Crystal & Space group & Method & Remark & Result \\
\hline
Ge2SnSi3C6 & P1 & r²SCAN+rVV10+SOC & - & unit cell volume 145.2 Å³; number of atoms in the cell 12; volume per atom 12.10 Å³ \\
Rh$_3$PtCu$_4$ & P2/m & PBEsol & - & unit cell volume 102.2 Å³; number of atoms in the cell 8 \\
Zr$_3$O & R$\bar{3}$c & PET-MAD-S 1.6 (machine-learned potential) & - & unit cell volume (hexagonal axes, Z = 6) 432.5 Å³; volume per atom 18.02 Å³ \\
LaCuSi & I$\bar{4}$m2 & PBEsol & - & unit cell volume 248.1 Å³; number of atoms in the cell 12 \\
Mg$_3$Ag$_2$Ga$_9$ & C2/m & PBEsol & - & unit cell volume (28 atoms) 500.7 Å³; volume per atom 17.88 Å³ \\
ScMn$_2$C$_2$ & Fddd & r2SCAN & - & unit cell volume (Z = 8) 430.4 Å³ \\
Cd2V2O7 & C2/m & PBE & - & unit cell volume 321.5 Å³; number of formula units Z 2 \\
β-BaZn$_2$P$_2$ & - & HSEsol & - & unit cell volume (Z = 2) 207.2 Å³ \\
PtTe$_2$ & P$\bar{3}$m1 & PBE+D3(BJ) & - & unit cell volume (Z = 1) 72.41 Å³ \\
TiVC & I41md & r²SCAN+SOC & - & unit cell volume (24 atoms) 286.2 Å³; volume per atom 11.93 Å³ \\
AuBiSe$_2$ & P3m1 & PBEsol & - & unit cell volume 114.6 Å³; number of atoms in the cell 4; volume per atom 28.65 Å³ \\
KEuSiS4 & P21 & PBE & - & unit cell volume (14 atoms) 372.4 Å³ \\
HfTiNbN$_3$ & P3m1 & PET-OMAD-S (machine-learned potential) & - & unit cell volume 62.50 Å³; number of formula units Z 1; volume per atom 10.42 Å³ \\
Pt4SSe4Te3 & Pm & r²SCAN+D3(BJ) & - & unit cell volume 263.1 Å³; number of formula units Z 1 \\
Hf$_2$ZrNbO$_8$ & P$\bar{4}$m2 & MACE-MPA-0 (machine-learned potential) & - & unit cell volume (Z = 1) 135.5 Å³ \\
ZrWSn$_2$Se$_4$S$_4$ & P$\bar{1}$ & r²SCAN+D3(BJ)-ATM & - & unit cell volume 294.1 Å³; number of atoms in the cell 12; volume per atom 24.51 Å³ \\
Sr2MgHg3 & Cm & PET-OMat-S (machine-learned potential) & - & unit cell volume 357.6 Å³; number of atoms in the cell 12; volume per atom 29.80 Å³ \\
ZrSe2 & P-3m1 & MACE-MPA-0+D3(BJ) (machine-learned potential) & - & unit cell volume (3 atoms) 73.71 Å³ \\
MnCo$_2$B$_4$ & Immm & HISS & doubtful & unit cell volume 107.9 Å³; number of atoms in the cell 14 \\
PrFe$_2$ & Fd$\bar{3}$m & r2SCAN & doubtful & unit cell volume (Z = 8) 397.6 Å³ \\
MgZrZn$_2$ & P4/mmm & PBEsol & - & unit cell volume 69.31 Å³; number of atoms in the cell 4 \\
Cu$_2$NiSnSe$_4$ & C2 & r2SCAN & - & unit cell volume (16 atoms) 356.2 Å³; volume per atom 22.26 Å³ \\
Mo$_5$Ge$_3$ & P6$_3$/mcm & r²SCANh & - & unit cell volume 241.8 Å³; number of formula units Z 2 \\
Sn$_2$SeTe & R$\bar{3}$m & PET-OMat-S (machine-learned potential) & - & unit cell volume (hexagonal axes) 362.2 Å³; number of atoms in the cell 12 \\